{"formula": "Li6SbPTe8", "sg": "Amm2", "xc": "r2SCAN meta-GGA", "volume of the conventional unit cell (Z = 2) [Å³]": 944.0}
{"formula": "Au7Ge", "sg": "Fm-3m", "xc": "DFT (PBEsol)", "unit-cell volume [Å³]": 556.0, "number of formula units Z": 4}
{"formula": "carborundum", "sg": "C2/m", "xc": "r2SCAN meta-GGA", "unit cell volume (16 atoms) [Å³]": 173.1, "volume per atom [Å³]": 10.82}
{"formula": "CaLa3Si4", "sg": "Amm2", "xc": "r2SCAN meta-GGA", "volume of the unit cell [Å³]": 405.9, "number of formula units Z": 2}
{"formula": "TiSiS4", "sg": "Cmmm", "xc": "PET-OMAD-S (machine-learned potential)", "unit cell volume (Z = 2) [Å³]": 213.9}
{"formula": "BaSiCO", "sg": "P3m1", "xc": "DFT (PBEsol)", "unit cell volume (4 atoms) [Å³]": 74.44}
{"formula": "LaIrSi", "sg": "P213", "xc": "r2SCAN meta-GGA", "unit cell volume (12 atoms) [Å³]": 263.7}
{"formula": "SBr4Cl2", "sg": "P1", "xc": "r2SCAN+rVV10", "unit-cell volume (Z = 1) [Å³]": 210.3, "volume per atom [Å³]": 30.04}
{"formula": "Hg2Br3I", "sg": "Cm", "xc": "DFT-LDA", "unit cell volume [Å³]": 361.7, "number of formula units Z": 2, "volume per atom [Å³]": 30.14}
{"formula": "K2NaVOF5", "sg": "I4mm", "xc": "r2SCAN+U", "unit cell volume (20 atoms) [Å³]": 281.2}
{"formula": "RbLaIn2Cl6", "sg": "R3", "xc": "DFT (PBEsol)", "unit cell volume (hexagonal axes, Z = 3) [Å³]": 1053}
{"formula": "WOSe", "sg": "P-6m2", "xc": "optB88-vdW", "unit cell volume [Å³]": 95.44, "number of atoms in the cell": 6}
{"formula": "Nb5Te4", "sg": "I4/m", "xc": "PET-MAD-S 1.6 (machine-learned potential)", "cell volume V (18 atoms) [Å³]": 402.3}
{"formula": "Hg4SSeTe2", "sg": "R3m", "xc": "HSE06 hybrid DFT", "conventional cell volume (hexagonal axes) [Å³]": 754.7, "number of formula units Z": 3}
{"formula": "β-cupric pyrophosphate", "xc": "r2SCAN meta-GGA", "unit-cell volume (22 atoms) [Å³]": 242.4, "volume per atom [Å³]": 11.02}
{"formula": "Al4BAs3P2", "sg": "R3m", "xc": "DFT (PBEsol)", "unit cell volume (hexagonal axes) [Å³]": 601.8, "number of formula units Z": 3}